First-principles data

HSE06 hybrid DFT gives the (100) surface of Hg4ZnSe2Te3 (Imm2) (6.6 Å film) a calculated E_g^dir of 1.326 eV.